Q: What does r2SCAN meta-GGA give for tetragonal Zn<sub>2</sub>BeMgO<sub>4</sub> (No. 121)?
A: The unit cell volume (Z = 2) is 165.9 Å³.

Q: What does PET-OMat-S (machine-learned potential) give for TmAg2In (Fm-3m)?
A: The unit cell volume (16 atoms) is 333.6 Å³.

Q: What does GFN1-xTB (tight binding) give for spinel magnesium gallate (No. 227)?
A: The unit cell volume (56 atoms) is 617.5 Å³.

Task: estimate the r2SCAN+rVV10 result for tetragonal HgMgTe<sub>2</sub> (No. 115).
Answer: unit cell volume (4 atoms) 136.1 Å³ and volume per atom 34.03 Å³

Q: What does PET-OMat-S (machine-learned potential) give for chalcopyrite zinc silicon phosphide (No. 122)?
A: The unit cell volume (16 atoms) is 309.0 Å³.

Q: What does PBE+D3(BJ) give for cubic In<sub>4</sub>Sb<sub>3</sub>As (No. 215)?
A: The unit cell volume (8 atoms) is 269.7 Å³.

Task: estimate the r2SCAN+SOC result for monoclinic Ga<sub>3</sub>P<sub>2</sub>Sb (No. 8).
Answer: unit cell volume (24 atoms) 549.8 Å³ and volume per atom 22.91 Å³

Task: estimate the DFT (PBE) result for trigonal cesium hexafluorotitanate (No. 164).
Answer: unit cell volume (9 atoms) 179.8 Å³

Task: estimate the DFT-LDA result for CsLiTlBi (R3m).
Answer: unit cell volume (hexagonal axes, Z = 3) 413.3 Å³

Q: What does rev-vdW-DF2 give for trigonal IrTeBr (No. 156)?
A: The unit cell volume (3 atoms) is 76.42 Å³ and the volume per atom is 25.47 Å³.

Q: What does r2SCAN meta-GGA give for rhombohedral VBaO<sub>3</sub> (No. 166)?
A: The unit cell volume (hexagonal axes) is 182.9 Å³ and the number of formula units Z is 3.

Q: What does r2SCAN meta-GGA give for cubic SnPtCa (No. 216)?
A: The unit cell volume is 292.7 Å³ and the number of atoms in the cell is 12.

Q: What does PET-MAD-S 1.6 (machine-learned potential) give for monoclinic In<sub>3</sub>BSbPAs<sub>2</sub> (No. 8)?
A: The unit cell volume is 397.7 Å³, the number of formula units Z is 2 and the volume per atom is 24.85 Å³.

Task: estimate the DFT (PBEsol) result for cubic InTa<sub>3</sub>C (No. 221).
Answer: unit cell volume 79.85 Å³ and number of formula units Z 1

Q: What does MACE-MPA-0 (machine-learned potential) give for tetragonal Al<sub>4</sub>Ga<sub>2</sub>ZnY (No. 123)?
A: The unit cell volume (Z = 1) is 149.0 Å³ and the volume per atom is 18.62 Å³.

Task: estimate the optB86b-vdW result for orthorhombic AlY<sub>2</sub>Si (No. 38).
Answer: unit cell volume (8 atoms) 184.6 Å³ and volume per atom 23.08 Å³

Task: estimate the DFT (PBEsol) result for tetragonal Hg<sub>4</sub>CaSr<sub>5</sub> (No. 123).
Answer: unit cell volume 332.1 Å³ and number of formula units Z 1

Q: What does r2SCAN meta-GGA give for orthorhombic TiSi<sub>2</sub>O<sub>6</sub> (No. 21)?
A: The unit cell volume is 280.2 Å³ and the number of formula units Z is 2.

Task: estimate the rigid-ion Morse (force field) result for rhombohedral Ti<sub>2</sub>ZnNiO<sub>6</sub> (No. 146).
Answer: unit cell volume (hexagonal axes, 30 atoms) 311.2 Å³

Q: What does r2SCAN meta-GGA give for orthorhombic In<sub>2</sub>Au<sub>10</sub>Ba (No. 69)?
A: The unit cell volume (Z = 4) is 1071 Å³.

Q: What does HSE06+D3 give for InNHF (P21)?
A: The unit cell volume is 350.4 Å³ and the number of atoms in the cell is 32.

Q: What does r2SCAN meta-GGA give for SrMn3O6 (R3)?
A: The unit cell volume (hexagonal axes) is 331.5 Å³, the number of atoms in the cell is 30 and the volume per atom is 11.05 Å³.

Q: What does MACE-MPA-0 (machine-learned potential) give for orthorhombic Zn<sub>3</sub>TeS<sub>2</sub> (No. 24)?
A: The unit cell volume is 503.7 Å³ and the number of atoms in the cell is 24.

Q: What does r2SCAN meta-GGA give for tetragonal PdTa<sub>4</sub> (No. 129)?
A: The unit cell volume is 173.7 Å³ and the number of atoms in the cell is 10.

Task: estimate the DFT (PBEsol) result for trigonal Cu<sub>2</sub>CaSrAs<sub>2</sub> (No. 164).
Answer: unit cell volume 122.6 Å³ and number of formula units Z 1

Task: estimate the r2SCAN+rVV10 result for monoclinic Zn<sub>2</sub>NiScY<sub>2</sub> (No. 10).
Answer: unit cell volume (Z = 1) 119.1 Å³

Q: What does r2SCAN+rVV10+SOC give for monoclinic Ga<sub>2</sub>InP<sub>2</sub>Sb (No. 8)?
A: The unit cell volume is 589.9 Å³, the number of atoms in the cell is 24 and the volume per atom is 24.58 Å³.

Q: What does r2SCAN meta-GGA give for MnRhZnSn (I-4m2)?
A: The unit cell volume is 127.2 Å³, the number of atoms in the cell is 8 and the volume per atom is 15.90 Å³.

Q: What does r2SCAN meta-GGA give for monoclinic SnRh<sub>3</sub>Te<sub>5</sub> (No. 10)?
A: The unit cell volume (Z = 2) is 425.3 Å³.

Task: estimate the r2SCAN+D3(BJ) result for trigonal TiHfS<sub>4</sub> (No. 164).
Answer: unit cell volume (24 atoms) 497.9 Å³

Task: estimate the revPBE result for D8₈ Mn<sub>5</sub>Si<sub>3</sub>.
Answer: unit cell volume 201.8 Å³, number of atoms in the cell 16 and volume per atom 12.61 Å³

Q: What does DFT (PBEsol) give for trigonal NiAl<sub>8</sub>MoTa<sub>2</sub> (No. 156)?
A: The unit cell volume (Z = 1) is 178.2 Å³.